| crystal | space group | theory | result |
|---|---|---|---|
| TlMg4Mn6O15 | R32, rhombohedral | r²SCAN+U | unit-cell volume (hexagonal axes, Z = 3) 858.0 Å³; volume per atom 11.00 Å³ |
| TiNi4Be8 | I4/mmm | r2SCAN | unit-cell volume (Z = 2) 242.1 Å³ |
| InBPAs | Pmm2, orthorhombic | PBE | unit-cell volume 77.60 Å³; number of atoms in the cell 4 |
| Ag2Sn2SiGeSe8 | C2 | PBEsol | unit-cell volume (28 atoms) 786.1 Å³ |
| AgAl3 | C2/c | PBEsol | unit-cell volume (Z = 4) 260.9 Å³ |
| Bi2O5 | C2/c | r²SCAN+rVV10 | unit-cell volume 373.0 Å³; number of atoms in the cell 28 |
| C21H15BrO | Cc | r²SCAN+rVV10 | unit-cell volume 1522 Å³; number of atoms in the cell 152 |
| HfTi3N4 | Pmm2, orthorhombic | r2SCAN | unit-cell volume 80.43 Å³; number of formula units Z 1 |
| ReTeS | F-43m | r²SCAN+rVV10 | unit-cell volume (Z = 16) 1023 Å³ |
| Li2ThBi2 | P-3m1, trigonal | HSE06 | unit-cell volume (Z = 1) 140.9 Å³ |
| NbGeSb | I4/mmm, tetragonal | PBE | unit-cell volume (12 atoms) 234.8 Å³ |
| 2H-GaP | - | PBEsol | unit-cell volume 80.18 Å³; number of atoms in the cell 4; volume per atom 20.05 Å³ |